r2SCAN+rVV10 predicts that Bi2Sr4O in I4mm, #107 has a conventional cell volume of 438.1 Å³ and a number of atoms in the cell of 14.
r2SCAN meta-GGA predicts that AuPd2 in Pnma, #62 has a volume of the unit cell of 189.0 Å³ and a number of atoms in the cell of 12.
r2SCAN+rVV10 gives B9C2N9 in Pm, #6 a conventional cell volume (80 atoms) of 703.2 Å³ and a volume per atom of 8.790 Å³.
r2SCAN+rVV10 predicts that SnRhTa in F-43m, #216 has a conventional cell volume (12 atoms) of 231.1 Å³ and a volume per atom of 19.26 Å³.
PBE+D3(BJ) predicts that rhombohedral SbI3 in R-3 has a conventional cell volume (hexagonal axes) of 967.4 Å³ and a number of atoms in the cell of 24.
MACE-MPA-0 (machine-learned potential) predicts that shandite-type Sn2Ni3S2 in R-3m, #166 has a volume of the conventional unit cell (hexagonal axes, 21 atoms) of 345.1 Å³ and a volume per atom of 16.43 Å³.
GGA-PBE predicts that CdRbF3 in Pm-3m, #221 has a unit cell volume (Z = 1) of 91.29 Å³ and a volume per atom of 18.26 Å³.
GGA-PBEsol predicts that Cu3PS3 in R3c, #161 has a cell volume V (hexagonal axes, Z = 6) of 703.2 Å³.
r2SCAN meta-GGA gives Cs3RbAu4 in Pm-3m a unit cell volume (8 atoms) of 373.4 Å³.
r2SCAN meta-GGA gives Mg3Sc9O2 in P-3m1, #164 a conventional cell volume (Z = 1) of 277.6 Å³.
r2SCAN meta-GGA gives RaHBr in P-6m2, #187 a volume of the unit cell of 86.70 Å³, a number of atoms in the cell of 3 and a volume per atom of 28.90 Å³.
r2SCAN meta-GGA gives Hf2S3 in Fddd a unit cell volume (80 atoms) of 1581 Å³.